Simulation summary

1. Ga2 Mg2 Se3 Te2 [P$\bar{3}$m1]: PET-OMAD-S+D3(BJ) (machine-learned potential) lowest zone-center optical phonon frequency (negative if imaginary) 32.16 cm^-1, mean phonon thermal conductivity κ$_{ph}$ at a temperature of 300 K 3.608 W m⁻¹ K⁻¹, lattice thermal conductivity κ$_⊥$ (normal to c) at 300 K 4.566 W m⁻¹ K⁻¹, κ$_{ph}$ ∥ c at 300 K 1.692 W m⁻¹ K⁻¹, isotropic average of the lattice thermal conductivity tensor at 300 K in the absence of isotopic disorder 3.696 W m⁻¹ K⁻¹
2. Hf2 Se8 Sn1 Zr1 [P3m1], under +2.4% shear between [11$\bar{2}$0] and [0001]: r2SCAN+D3(BJ) lowest zone-center optical phonon frequency (negative if imaginary) 13.12 cm^-1
3. ordered Sr$_{0.5}$Ca$_{0.5}$TiO$_3$ [Imm2]: MACE-MPA-0 (machine-learned potential) lowest zone-center optical phonon frequency (negative if imaginary) -79.65 cm^-1
4. Bi1 Hg1 P1 Sn1 [I2$_1$2$_1$2$_1$], cell parameters taken from HgSnBiAs: PBEsol lowest zone-center optical phonon frequency (negative if imaginary) 18.65 cm^-1
5. K3 Rb3 S2 Se3 Te1 [R3], uniaxial strain ε = -0.75% along [1$\bar{1}$00]: PET-OMat-S (machine-learned potential) lowest zone-center optical phonon frequency (negative if imaginary) 35.76 cm^-1
6. Ti2Rh [I4/mmm], -3% uniaxial strain along [001]: PET-MAD-S 1.6 (machine-learned potential) lowest zone-center optical phonon frequency (negative if imaginary) 191.3 cm^-1
7. tetragonal CHN, pressure: 1.5 GPa: LDA lowest zone-center optical phonon frequency (negative if imaginary) 297.1 cm^-1
8. MgCu2Ga [P4/mmm], +2.4% shear strain between [100] and [001]: r²SCAN lowest zone-center optical phonon frequency (negative if imaginary) 89.49 cm^-1
9. Nb1 Te2 [R3m]: r2SCAN+D3(BJ) lowest zone-center optical phonon frequency (negative if imaginary) 100.8 cm^-1
10. Al1 As3 B1 In1 [Cm]: r²SCAN lowest zone-center optical phonon frequency (negative if imaginary) 71.74 cm^-1, mean phonon thermal conductivity κ$_{ph}$ at a temperature of 300 K 22.35 W m⁻¹ K⁻¹, isotropic average of the lattice thermal conductivity tensor at 300 K in the absence of isotopic disorder 22.45 W m⁻¹ K⁻¹
11. Ca1 Pd1 Ru1 Si2 [I$\bar{4}$m2]: HISS lowest zone-center optical phonon frequency (negative if imaginary) 170.1 cm^-1
12. hcp Ru, uniaxial strain ε = +1% along [1$\bar{1}$00]: EAM (force field) lowest zone-center optical phonon frequency (negative if imaginary) 163.3 cm^-1